Sc6Cr2InS3 in C2/m, monoclinic; MACE-MPA-0 (machine-learned potential) (remark: not the ground state); lowest optical phonon at the zone centre (negative if imaginary): 30.05 cm⁻¹